DFT results

orthorhombic molybdic anhydride (MoO3) (space group Cmcm) was studied in r²SCAN + spin-orbit coupling (remark: The undoped crystal's own electrons and holes change the coefficient by 10 μV/K or more up to 10¹⁸ per cm³ at 300 K, up to 10²⁰ at 600 K and up to 10²⁰ at 900 K, and the second set's often at heavier doping and lower temperature too. Those values, of which some even have their sign reversed, hang on the gap, and on giving electrons and holes the same relaxation time. r2SCAN usually makes a gap too narrow. HSE06 gives these bands a gap of 1.10 eV), where its undoped Seebeck coefficient (a, 300 K) equals -438 μV/K, its undoped Seebeck coefficient (a, 600 K) equals -242 μV/K, its undoped Seebeck coefficient (a, 900 K) equals -183 μV/K, its undoped Seebeck coefficient (b, 300 K) equals -412 μV/K, its undoped Seebeck coefficient (b, 600 K) equals -140 μV/K and its undoped Seebeck coefficient (b, 900 K) equals -9 μV/K.
orthorhombic tantalum nickel arsenide TaNiAs (space group Pnma) was studied in r²SCAN + spin-orbit coupling (remark: The undoped crystal's own electrons and holes change the coefficient by 10 μV/K or more up to 10²¹ per cm³ at 300 K, up to 10²¹ at 600 K and up to 10²¹ at 900 K, and the second set's often at heavier doping and lower temperature too. Those values hang on the overlap, and on giving electrons and holes the same relaxation time. r2SCAN can close a real gap. HSE06 gives these bands no gap), where its undoped Seebeck coefficient (a, 300 K) equals 24 μV/K, its undoped Seebeck coefficient (a, 600 K) equals 18 μV/K, its undoped Seebeck coefficient (a, 900 K) equals 9 μV/K, its undoped Seebeck coefficient (b, 300 K) equals 17 μV/K, its undoped Seebeck coefficient (b, 600 K) equals 1 μV/K and its undoped Seebeck coefficient (b, 900 K) equals -9 μV/K.
Within HSE06 + spin-orbit coupling, rhombohedral Al8C3N4 (space group R-3m) is found to have a undoped Seebeck coefficient (a, 300 K) of -4 μV/K, a undoped Seebeck coefficient (a, 600 K) of -10 μV/K and a undoped Seebeck coefficient (a, 900 K) of -16 μV/K.
orthorhombic copper tantalum sulfide CuTaS3 (space group Pnma) was studied in r²SCAN + spin-orbit coupling (remark: The undoped crystal's own electrons and holes change the coefficient by 10 μV/K or more up to 10¹⁹ per cm³ at 600 K and up to 10²⁰ at 900 K, and the second set's often at heavier doping and lower temperature too. Those values, of which some even have their sign reversed, hang on the gap, and on giving electrons and holes the same relaxation time. r2SCAN usually makes a gap too narrow), where its undoped Seebeck coefficient (300 K) equals -71 μV/K and its undoped Seebeck coefficient (600 K) equals -29 μV/K.
Within HSE06 + spin-orbit coupling, ZrSn2Se4 (space group Pbam) is found to have a undoped Seebeck coefficient (900 K) of -31 μV/K.